At the r2SCAN+rVV10 level, C2/m Nb2Se(001) on Pm-3m YB6(110) shows a work of separation of 1.56 J/m², a shortest distance across of 2.10 Å and a contact potential of -1.89 eV.
At the r2SCAN+rVV10 level, Pnma Mg2SiO4(010) on Pnma SrCaSn(100) shows a work of separation of 1.56 J/m², a shortest distance across of 2.20 Å and an interface dipole of 0.0231 eV.
At the r2SCAN+rVV10 level, the cubic HfN (100)/hexagonal AuSn (10-11) interface shows a work of separation of 2.25 J/m², a shortest distance across of 2.44 Å and a contact potential of -2.30 eV.
According to r2SCAN+rVV10, the CsCl-type SmRh (111)/orthorhombic GeS (100) interface (remark: this method failed a lab check: work of separation) has a work of separation of 2.11 J/m².
According to r2SCAN+rVV10, the orthorhombic Sb2Se3 (100)/tetragonal ZnGa2Te4 (100) interface has a work of separation of 0.22 J/m², a shortest distance across of 3.34 Å and an interface dipole of 0.25 eV.
According to r2SCAN+rVV10, the sillenite Bi12SiO20 (100)/tetragonal ZrO2 (001) interface, fit 2 has a work of separation of 1.28 J/m², a shortest distance across of 2.14 Å and an interface dipole of -1.25 eV.
At the r2SCAN+rVV10 level, the cubic SrHg (111)/rhombohedral As (0001) interface shows a work of separation of 0.80 J/m², a shortest distance across of 2.75 Å and a contact potential of -1.40 eV.
At the r2SCAN+rVV10 level, the interface between Mg (0001) and ZrO2 (−111) (baddeleyite structure) (remark: this method failed its lab check) shows a work of separation of 1.03 J/m², a work of adhesion (at most twice the metal's surface energy) of 1.03 J/m² and a contact angle of 57 degrees.
According to r2SCAN+rVV10, Fm-3m LiF(100) on R-3 CaSnO3(10-14) has a work of separation of 0.641 J/m², a shortest distance across of 1.86 Å and an interface dipole of -1.14 eV.
According to r2SCAN+rVV10, the C49 ZrSi2 (001)/orthorhombic YCuS2 (101) interface, fit 2 (remark: this method failed a lab check: work of separation) has a work of separation of 1.35 J/m².
At the r2SCAN+rVV10 level, the interface between Tl (0001) and LiF (001) (rock salt structure) (remark: this method failed a lab check: a work of adhesion's change between two substrates) shows a work of separation of 0.290 J/m², a work of adhesion (at most twice the metal's surface energy) of 0.286 J/m² and a contact angle of 113 degrees.
At the r2SCAN+rVV10 level, Pm-3m YZn(110) on Fm-3m Pb(110) shows a work of separation of 1.81 J/m², a shortest distance across of 2.71 Å and a contact potential of -0.110 eV.
At the r2SCAN+rVV10 level, P21/c Ca3WO6(10-1) on P-4m2 AlInAs2(112) [zincblende (110)] shows a work of separation of 1.59 J/m², a shortest distance across of 1.76 Å and an interface dipole of -1.39 eV.
According to r2SCAN+rVV10, the hexagonal TaSi2 (0001)/fcc Co (111) interface has a work of separation of 4.87 J/m², a shortest distance across of 2.30 Å and a contact potential of -0.84 eV.
According to r2SCAN+rVV10, the hexagonal CdS (11-20)/tetragonal Ba2HfS4 (001) interface has a work of separation of 0.868 J/m², a shortest distance across of 2.64 Å and an interface dipole of 2.11 eV.
According to r2SCAN+rVV10, Fm-3m VN(100) on Pm-3m NbO(100), fit 2 has a work of separation of 2.64 J/m², a shortest distance across of 2.08 Å and a contact potential of 0.387 eV.